compound & space group & theory & calculated band gap volume deformation potential [eV] & dE_g/dP [meV per GPa] & calculated volume deformation potential of the minimum direct band gap [eV] \\
\hline
Ba4Mo9S22 & P-1 & r²SCAN+rVV10 & -4.25 & 107.1 & -4.25 \\